DFT results

Zn2Cu (Fd-3m, No. 227) / RPBE / unit cell volume (24 atoms): 347.7 Å³